Computed values

A15 OsNb₃ (No. 223) by DFT-r2SCAN → volume of the unit cell 136.3 Å³, number of atoms in the cell 8
Ge2BiSbTe5 (Cm) by DFT-PBEsol → volume of the unit cell (Z = 2) 551.5 Å³
trigonal Ti₃CN₂ (No. 164) by DFT-PBEsol → volume of the unit cell (Z = 1) 57.03 Å³, volume per atom 9.504 Å³
ScInAl6N8 (Cm) by PET-MAD-S 1.6 (machine-learned potential) → volume of the unit cell 368.2 Å³, number of formula units Z 2